DFT results

Task: estimate the r²SCAN result for PdTeO4 (Pbcn, No. 60).
Answer: magnetic moment per atom 0.0 μB per atom